First-principles data

1. BeRb2Te2 in Ibam: r2SCAN+rVV10 conduction-band effective mass 0.66 m₀
2. Bi2LaLi2Na in P-3m1: WC (remark: doubtful: the gap is so narrow that the bands may be inverted) conduction-band effective mass 0.37 m₀